First-principles data

| formula | case | functional | remark | result |
|---|---|---|---|---|
| a-HfO₂ | point defect Cr_Hf, mean across sites | hybrid DFT (HSE06) | this method failed its lab check; a learned potential made the glass; only 1 of 6 sites gave a value | effective correlation energy U for charge state +1 1.25 eV |
| amorphous SnO2 | Mo on Sn's site, mean over sites | hybrid DFT (HSE06) | this method failed its lab check; a learned potential made the glass; only 2 of 6 sites gave a value | effective correlation energy U for charge state 0 0.31 eV |
| amorphous Hf2Si2O5N2 | Pt on Si's site, mean over sites | hybrid DFT (HSE06) | this method failed its lab check in oxides; a learned potential made the glass | effective correlation energy U for charge state -1 0.83 eV; effective correlation energy U for charge state -2 0.85 eV |
| a-GeO₂ | point defect Mo_Ge, mean across sites | hybrid DFT (HSE06) | this method failed its lab check; a learned potential made the glass | effective correlation energy U for charge state +1 1.62 eV; effective correlation energy U for charge state 0 1.58 eV |
| a-In₂O₃ | point defect Fe_In, mean across sites | hybrid DFT (HSE06) | this method failed its lab check; a learned potential made the glass | effective correlation energy U for charge state 0 2.22 eV |
| a-Al₂SiO₅ | holes trapped by the film itself, mean across sites | hybrid DFT (HSE06) | this method failed its lab check; a learned potential made the glass; HSE06 spreads holes too much in silica | effective correlation energy U for charge state +1 0.33 eV |
| a-SiN₁.₃₃₃ | point defect Cuᵢ, mean across sites | hybrid DFT (HSE06) | this method failed its lab check in oxides; a learned potential made the glass; only 1 of 6 sites gave a value | effective correlation energy U for charge state +1 2.55 eV |
| a-InGaZnO₄ | point defect Re_Ga, mean across sites | hybrid DFT (HSE06) | this method failed its lab check; a learned potential made the glass; only 2 of 6 sites gave a value | effective correlation energy U for charge state 0 0.05 eV |